DFT results

DFT (r2SCAN) run on Ru2BaAsP (I4mm) finished: resistivity times mean free path, ρλ (along c) = 37.14 10⁻¹⁶ Ω m²
DFT (r2SCAN) run on Ni2RbP2 (Cmcm) finished: spin polarisation of the current, negative for the minority spin = 0.00 %, lowest plasma frequency of any direction = 0.49 eV, highest plasma frequency of any direction = 4.34 eV, resistivity times mean free path = 26.6 10⁻¹⁶ Ω m², resistivity times mean free path, along the best axis = 14.4 10⁻¹⁶ Ω m², root-mean-square Fermi velocity = 5.39 10⁵ m/s
DFT (r2SCAN) run on Na3Ca3GaP4 (P63mc) finished: electron density of states mass = 0.37 m_e, effective density of conduction states at 300 K = 5.7e+18 per cm³, distance to the next conduction band = 0.77 eV, hole mass = 0.53 m_e, hole density of states mass = 0.66 m_e, effective density of valence states at 300 K = 1.3e+19 per cm³
DFT (r2SCAN) run on Ga3N2P (Cmc21) finished: energy of formation = -0.49 eV per atom